compound  symmetry  case  functional  remark  result
Li₄MoO₅  P1̄, triclinic  -  r²SCAN  -  Mo-site Vzz 11.2 ×10²¹ V/m²; electric field gradient asymmetry η at the molybdenum nucleus 0.65; Mo quadrupolar coupling magnitude 5.93 MHz; highest pure quadrupole resonance frequency of molybdenum 1.66 MHz
Rh₂CdGa  P4/mmm, tetragonal  -  r²SCAN  -  nearest-neighbour bond length d(Rh–Ga) 2.58 Å; nearest-neighbour bond length d(Rh–Cd) 2.80 Å
Na₅SrNbP₄  Cc, monoclinic  -  r2SCAN+SOC  -  magnitude of the valence-band spin splitting 5 meV; conduction-band spin splitting 0.00 meV
LaNi10Si2  P4/nmm  -  r²SCAN  -  magnetic moment 0.00 μ_B/atom
Ca₂TiReO₆  P2₁/m, monoclinic  -  HSE  -  maximum absolute site-projected moment within Re spheres 1.30 μ_B
chalcopyrite beryllium silicon nitride  -  antisite N on the Si sublattice, under the most favorable growth conditions for the defect  r2SCAN with HSE06 band edges  -  defect formation energy ΔHD,q (q = +1, EF = EV) 5.36 eV; defect formation energy ΔHD,q (q = 0, EF = EV) 8.27 eV; defect formation energy ΔHD,q (q = -1, EF = EV) 12.04 eV
ZnTaO₃F  P1̄, triclinic  F vacancy, under the most favorable growth conditions for the defect  r2SCAN with HSE06 band edges  further charges may be stable  energy of defect formation with the Fermi level at the gap centre -0.11 eV
Li₃Pa₂USe₆  C2/m, monoclinic  -  r²SCAN  -  formation energy per atom -1.53 eV per atom